DFT results

V3PtC (Imma); r2SCAN; energy above hull: 65 meV/atom; cohesive energy: 6.01 eV/atom; states at Fermi level: 0.35 per eV per atom; unenhanced Sommerfeld coefficient: 4.15 mJ/(mol K²); density: 9.60 g/cm³; formation energy with spin-orbit coupling: -0.549 eV/atom
ZrRhP (Pnma); r2SCAN; energy above hull: 0.0 meV/atom; cohesive energy: 6.23 eV/atom; states at Fermi level: 0.08 per eV per atom; unenhanced Sommerfeld coefficient: 0.54 mJ/(mol K²); density: 8.15 g/cm³
HfPdGa2 (P4/mmm); r2SCAN; energy above hull: 78 meV/atom; cohesive energy: 4.60 eV/atom; states at Fermi level: 0.40 per eV per atom; unenhanced Sommerfeld coefficient: 3.80 mJ/(mol K²); density: 10.74 g/cm³; formation energy with spin-orbit coupling: -0.564 eV/atom
Fe3Co5 (Im-3m); r2SCAN; energy above hull: 12 meV/atom; cohesive energy: 4.86 eV/atom; states at Fermi level: 0.58 per eV per atom; unenhanced Sommerfeld coefficient: 10.96 mJ/(mol K²); density: 8.49 g/cm³
Li4NiHgSn2 (P-4m2); r2SCAN; energy above hull: 16 meV/atom; cohesive energy: 2.60 eV/atom; states at Fermi level: 0.29 per eV per atom; unenhanced Sommerfeld coefficient: 5.44 mJ/(mol K²); density: 6.58 g/cm³; formation energy with spin-orbit coupling: -0.375 eV/atom
Rh5GaSn2 (Pbam); r2SCAN; energy above hull: 6 meV/atom; cohesive energy: 5.03 eV/atom; states at Fermi level: 0.69 per eV per atom; unenhanced Sommerfeld coefficient: 12.96 mJ/(mol K²); density: 11.22 g/cm³; formation energy with spin-orbit coupling: -0.452 eV/atom
V2WCr (F-43m); r2SCAN; energy above hull: 58 meV/atom; cohesive energy: 5.19 eV/atom; states at Fermi level: 0.97 per eV per atom; unenhanced Sommerfeld coefficient: 9.20 mJ/(mol K²); density: 10.5 g/cm³; formation energy with spin-orbit coupling: 0.020 eV/atom
Rb3Ce3InSe8 (R-3m); r²SCAN+rVV10; energy above hull: 62 meV/atom; cohesive energy: 4.35 eV/atom; states at Fermi level: 0.95 per eV per atom; unenhanced Sommerfeld coefficient: 33.6 mJ/(mol K²); density: 4.73 g/cm³